AsCuMnS$_{4}$ (Imma, orthorhombic), absolute temperature 300 K | r2SCAN (remark: metallic, and in good metals electrons carry most of the heat; the lattice part leaves out scattering by electrons, so may be too high) | lattice thermal conductivity (a) 3.6 W/(m K) | lattice thermal conductivity (b) 2.9 W/(m K) | lattice thermal conductivity (c) 3.3 W/(m K)
MnNi3Zn4 (Immm) | r2SCAN | interband ε2 (3 eV) 14 | interband ε2 (5 eV) 6.8